1. AgZr (space group No. 166): PBEsol unit cell volume (hexagonal axes, 6 atoms) 115.2 Å³
2. CaAuLiGe2 (space group I-4m2): HISS+SOC unit cell volume (10 atoms) 191.7 Å³
3. AlZn2AgTe4 (space group No. 121): HSE06 cell volume V (16 atoms) 478.4 Å³
4. ZrNa4CO6 (space group No. 5): PET-MAD-S 1.6 (machine-learned potential) unit-cell volume 337.6 Å³, number of formula units Z 2
5. ScTeCl (space group No. 59): optPBE-vdW unit cell volume 176.7 Å³, number of formula units Z 2
6. Nb2W2C3 (space group Imm2): r2SCAN unit-cell volume 166.8 Å³, number of atoms in the cell 14
7. CoNiFe2 (space group Imm2): PET-OMat-S (machine-learned potential) cell volume 85.00 Å³, number of formula units Z 2, volume per atom 10.63 Å³
8. In2Ga5P4Sb3 (space group No. 160): PBEsol volume of the conventional unit cell (hexagonal axes) 1054 Å³, number of formula units Z 3
9. Ti5N6 (space group No. 63): r2SCAN volume of the unit cell 427.7 Å³, number of formula units Z 4, volume per atom 9.720 Å³
10. α-GeTe: PET-OMat-S (machine-learned potential) conventional cell volume (hexagonal axes, 6 atoms) 170.1 Å³
11. FeUSi (space group No. 62): r2SCAN cell volume V (Z = 4) 198.6 Å³
12. BeCO3 (space group R-3c): HSE06 unit cell volume (hexagonal axes, Z = 6) 213.3 Å³
13. IrTaBa2O6 (space group No. 123): r2SCAN unit cell volume 135.6 Å³, number of atoms in the cell 10
14. RbI (space group P63/mmc): r2SCAN+rVV10 conventional cell volume (4 atoms) 244.7 Å³
15. WCrSi4 (space group No. 22): HSE06 unit cell volume (Z = 4) 300.0 Å³
16. Sr2SeI2 (space group P-3m1): rev-vdW-DF2 volume of the unit cell (Z = 1) 192.7 Å³, volume per atom 38.54 Å³